With r²SCAN, we obtain for the yttrium copper silicide Y2CuSi [Amm2] an ε″ (interband, 3 eV) of 8.2 and an ε″ (interband, 5 eV) of 8.2.